DFT results

According to r2SCAN with HSE06 band edges, Si$_\text{Al}$ in AlInCu$_2$S$_4$ (space group I$\bar{4}$, no. 82) (remark: further charges may be stable) has a number of unpaired electrons in the +1 charge state of 0.00 and a number of unpaired electrons in the 0 charge state of 1.
According to DFT-r2SCAN, Al$_3$Ga$_4$MgCa$_2$ (space group P$\bar{4}$m2, no. 115) has a V$_{zz}$(Ca) of 0.91 ×10²¹ V/m², an electric field gradient asymmetry η at the calcium nucleus of 0.70, a modulus of the calcium nuclear quadrupole coupling e²Qq/h of 0.893 MHz, a max. NQR freq. (Ca) of 0.181 MHz, a V$_{zz}$(Mg) of -0.83 ×10²¹ V/m² and an electric field gradient asymmetry η at the magnesium nucleus of 0.00.
At the HSE06+D3(BJ) level, C$_{14}$H$_{16}$N$_2$Se$_6$ (space group P$\bar{1}$, no. 2) (at p = 4 GPa) shows a m$_e$* of 1.34 m₀.
At the r2SCAN+rVV10 level, HfNaRbS$_3$ (space group C2/c, no. 15) shows a hole effective mass at 6° from [10$\bar{1}$] of 0.65 m₀, a hole effective mass at 4° from [101] of 1.1 m₀ and a hole mass along the b-axis of 3.6 m₀.
At the DFT-HSE06 level, the (001) surface of Pd2AsSe (space group P21/c) (11.4 Å film) shows a calculated E$_{gap}$ of 0.00 eV.
At the DFT-r2SCAN level, Ag4AuZn8 (space group Pmm2) shows a shortest Au–Zn bond length of 2.51 Å, a minimum Zn–Zn interatomic distance of 2.55 Å and a shortest Ag–Zn bond length of 2.64 Å.
At the DFT-r2SCAN level, Cr3B4 (space group Immm) (-1.6% uniaxial strain along [001]) shows a calculated E$_{gap}$ of 0.00 eV. Experiment gives unstrained Cr3B4 (Immm) a band gap of 0 eV (metallic, no gap).
At the r2SCAN+SOC level, hole-type charge carriers in cubic MgRbF$_3$ shows a thermoelectric power (TEP) at 900 K with doping of 1e+18 per cubic centimetre of 927 uV/K, a thermoelectric power (TEP) at 900 K with doping of 1e+19 per cubic centimetre of 728 uV/K, a thermoelectric power (TEP) at 900 K with doping of 1e+20 per cubic centimetre of 530 uV/K and a thermoelectric power (TEP) at 900 K with doping of 1e+21 per cubic centimetre of 333 uV/K.
According to RPBE, cubic RbBH$_4$ (space group F$\bar{4}$3m, no. 216) has an E$_{form}$ of -0.37 eV atom⁻¹. As measured, RbBH4 (Fm-3m) has a formation enthalpy of -246 kJ/mol (298 K).
At the r2SCAN+SOC level, SrBaGe (space group Pnma, no. 62) (remark: The undoped crystal's own electrons and holes change the coefficient by 10 μV/K or more up to 10¹⁸ per cm³ at 300 K, up to 10¹⁹ at 600 K and up to 10²⁰ at 900 K, and the second set's often at heavier doping and lower temperature too. Those values, of which some even have their sign reversed, hang on the gap, and on giving electrons and holes the same relaxation time. r2SCAN usually makes a gap too narrow. HSE06 gives these bands a gap of 0.36 eV) shows a S$_{undoped}$(300 K) with DOS scattering of -230 uV/K, a S$_{undoped}$(600 K) with DOS scattering of -131 uV/K and a S$_{undoped}$(900 K) with DOS scattering of -100 uV/K.
At the DFT-r2SCAN level, a (111)-oriented C15 Ir$_2$La surface shows an E$_{ads}$ of H$_2$O (r2SCAN) of -0.89 eV, an E$_{ads}$ of NH$_3$ (r2SCAN) of -0.81 eV and an adsorption energy of H$_2$O relative to that of NH$_3$ at the r²SCAN level of -0.085 eV.
At the DFT-r2SCAN level, a (001)-oriented Zn$_2$V$_3$ surface (space group I4/mmm, no. 139) (top layer V, then V and, on the other side, top layer Zn, then V and Zn) shows an average surface energy of 2.12 J/m^2 and an average of the principal surface stresses (mean of both faces, tension positive) of 1.4 N/m.
According to PET-MAD-S 1.6 (machine-learned potential), Mg$_2$Cs$_2$PAs (space group P4mm, no. 99) has a lowest optical-branch frequency at the BZ center (negative for an imaginary mode) of 59.60 cm⁻¹, an average κ$_L$ at 300 K of 2.206 W m-1 K-1, a phonon thermal conductivity perpendicular to the c-axis at 300 K of 2.872 W m-1 K-1, a c-axis phonon thermal conductivity κ$_{ph}$ at T = 300 K of 0.875 W m-1 K-1 and an average lattice thermal conductivity of the isotopically pure crystal at 300 K of 2.229 W m-1 K-1.
At the DFT-HSE06 level, Mn$_2$AgBr$_6$ (space group P$\bar{3}$1m, no. 162) shows a calculated spin-resolved band gap (one channel) of 4.22 eV.
At the MACE-MPA-0+D3(BJ) (machine-learned potential) level, Zn4ScGaO7 (space group P63/mmc) shows a volume of 11.8 Å^3/atom.
At the r2SCAN+U level, MnBaSi$_3$O$_9$ (space group P$\bar{6}$c2, no. 188) shows an energy above the ground-state hull of 0.0 meV atom⁻¹ and a density ρ of 3.86 g cm⁻³.
At the r2SCAN+SOC level, Ni$_4$Ti$_2$HfAs$_4$ (space group Pm, no. 6) (remark: The undoped crystal's own electrons and holes change the coefficient by 10 μV/K or more up to 10²⁰ per cm³ at 300 K, up to 10²¹ at 600 K and up to 10²¹ at 900 K, and the second set's often at heavier doping and lower temperature too. Those values, of which some even have their sign reversed, hang on the overlap, and on giving electrons and holes the same relaxation time. r2SCAN can close a real gap. HSE06 gives these bands no gap) shows an undoped electrical conductivity over relaxation time along the third principal axis at 300 K of 9.4 ×10¹⁸ per Ω m s, an undoped electrical conductivity over relaxation time along the third principal axis at 600 K of 12 ×10¹⁸ per Ω m s and an undoped electrical conductivity over relaxation time along the third principal axis at 900 K of 14 ×10¹⁸ per Ω m s.
At the r2SCAN+rVV10 level, SiO$_2$(100) [P4$_1$2$_1$2]/AlAs(110) shows a shortest film–substrate distance of 1.73 Å.
According to DFT-HSE06, Zn$_2$HgS$_3$ (space group Fdd2, no. 43) has a calculated min. direct gap of 2.15 eV.
At the r2SCAN+rVV10 level, C12H18N2O3S (space group P-1) shows a G of 4.4 GPa, a Young's modulus of elasticity of 11.7 GPa, a negative ratio of transverse to axial strain of 0.31, a density ρ of 1.42 g cm⁻³, a bulk modulus −V(∂P/∂V) of 10.0 GPa and an A$_U$ of 7.2.
According to r2SCAN with HSE06 band edges, an ErPt$_3$ contact to AlN(10$\bar{1}$0) (remark: this method failed its lab check; 4f levels left out) has an n-type barrier height of 2.85 eV and a p-type barrier height of 2.76 eV.
At the DFT-r2SCAN level, ZnCuP$_2$O$_7$ (space group P$\bar{1}$, no. 2) shows an energy above the ground-state hull of 10 meV atom⁻¹, a cohesive energy (E$_{coh}$) of 4.90 eV atom⁻¹ and a density ρ of 4.09 g cm⁻³.
According to r2SCAN+rVV10, Y$_3$Ge$_4$(001)/Li$_2$S(111) has a shortest film–substrate distance of 2.58 Å and an interface dipole Δ of 0.966 eV.
According to DFT-HSE06, SnPb$_3$Te$_4$ (space group Pmn2$_1$, no. 31) has a calculated E$_{gap}$ of 1.12 eV.
At the PET-OMat-S (machine-learned potential) level, NiRh$_6$Mg (space group C2/m, no. 12) (remark: without LO-TO splitting) shows a highest phonon wavenumber at q = 0 (without LO–TO splitting) of 322 cm⁻¹.
According to PET-OMat-S (machine-learned potential), Mg$_2$Si (space group Fm$\bar{3}$m, no. 225) has a longitudinal acoustic velocity (polycrystalline average) of 7.869 km s⁻¹, a polycrystalline transverse sound velocity of 4.818 km s⁻¹ and a Debye temperature derived from elastic moduli of 569.5 K. When it is measured, the Debye temperature is 398 K.
According to r2SCAN+SOC, hole-type charge carriers in Hf$_7$Sr$_2$O$_{16}$ (space group R$\bar{3}$, no. 148) has a thermoelectric power (TEP) at 900 K with doping of 1e+18 per cubic centimetre of 788 uV/K, a thermoelectric power (TEP) at 900 K with doping of 1e+19 per cubic centimetre of 590 uV/K, a thermoelectric power (TEP) at 900 K with doping of 1e+20 per cubic centimetre of 392 uV/K and a thermoelectric power (TEP) at 900 K with doping of 1e+21 per cubic centimetre of 200 uV/K.
At the DFT-r2SCAN level, ScTaAl2 (space group Pmmm) shows a Sc 3d partial density of states at the Fermi level per eV per Sc atom of 0.63, a Ta 5d partial density of states at the Fermi level per eV per Ta atom of 0.84 and an Al 3p partial density of states at the Fermi level per eV per Al atom of 0.20.
According to r2SCAN+U, RaFeTeO6 (space group P312) has an onset of opposite-spin states below the top of the valence band of 0.88 eV and a spin splitting between the conduction band edges of 1.32 eV.
At the DFT-r2SCAN level, RhAg$_2$RbF$_6$ (space group R$\bar{3}$, no. 148) (+1.6% (11$\bar{2}$0) biaxial strain) shows an ε(0) of 6.2.
At the r2SCAN+rVV10 level, Sn$_2$SrBa$_2$Sb$_4$ (space group C2/m, no. 12) shows a DOS at the Fermi level of 0.30 per eV per atom.
According to DFT-r2SCAN, Ca7Ga3N2 (space group Cmmm) has a reflectivity for light of wavelength 450 nm of 36 %, a reflectivity for light of wavelength 550 nm of 37 %, a reflectivity for light of wavelength 633 nm of 37 % and a reflectivity for light of wavelength 650 nm of 39 %.